{"formula": "Al2SiTe", "sg": "I-42d, #122", "case": "temperature: 300", "xc": "PBEsol", "lattice thermal conductivity κ_l parallel to c at T = 300 K from Boltzmann transport calculations with the PBEsol functional [W m⁻¹ K⁻¹]": 12.07}